Computed values

1. orthorhombic CrMnAs$_2$ (space group #26): DFT-PBE crystal density 7.18 g/cc, energy relative to the most stable decomposition products 19 meV/atom, cohesive energy E$_c$ 3.70 eV atom⁻¹, total DOS at the Fermi energy 0.67 per eV per atom
2. Hg3Se2Br2 (space group I213): r²SCAN+D4 crystal density 7.37 g/cc, energy relative to the most stable decomposition products -50 meV/atom [experiment: Hg3Se2Br2 (orthorhombic): density 7.58 g/cm³ (calculated from X-ray cell)]
3. monoclinic MnCrO$_3$ (space group #9): r²SCAN+rVV10 (remark: the magnetic order is undecided) max. atomic moment 3.24 μ_B, magnetisation μ$_{0M}$ 0.00 T, energy by which FM order is favored over the best competing order -52 meV per magnetic atom
4. monoclinic RbP$_2$ON$_3$ (space group #4): r²SCAN+rVV10 bulk modulus B$_0$ 68 GPa
5. monoclinic Au$_2$InBSe$_4$ (space group #15): r²SCAN+rVV10 crystal density 7.48 g/cc, cohesive energy E$_c$ 3.67 eV atom⁻¹
6. trigonal BaCd$_2$Sb$_2$ (space group #164): MS2 (remark: doubtful: it includes the strain energy of another functional's geometry) formation energy per atom -0.56 eV atom⁻¹
7. cubic ScVAl$_4$ (space group #216), non-spin-polarized: DFT (r2SCAN) formation energy per atom -0.29 eV atom⁻¹
8. α-Pt$_2$Si, (001) biaxial strain, ε$_∥$ = +1%, ε$_⊥$ = 0: MACE-MPA-0 (machine-learned potential) (remark: doubtful) elastic strain energy 3.835 meV/atom, average in-plane normal stress (+ tensile, − compressive) 3.821 GPa
9. monoclinic RbFeOF$_2$ (space group #8): r²SCAN+U max. atomic moment 3.82 μ_B, magnetisation μ$_{0M}$ 0.00 T, energy by which FM order is favored over the best competing order -253 meV per magnetic atom
10. Ba2NF (space group R-3m): SevenNet-l3i5 (machine-learned potential) formation energy per atom -1.77 eV atom⁻¹
11. Pb2FeMoO6 (space group I4mm): r²SCAN+rVV10 mean atomic volume 12.5 Å³ per atom
12. cubic NaMgCoH$_6$ (space group #216): DFT (r2SCAN) crystal density 2.64 g/cc, energy relative to the most stable decomposition products -21 meV/atom, cohesive energy E$_c$ 2.69 eV atom⁻¹